Simulation summary

## NaSbSe2 (R-3m)
PBEsol-1/2 results
PBEsol-1/2 band gap indirectness (E_dir − E_g): 0.15 eV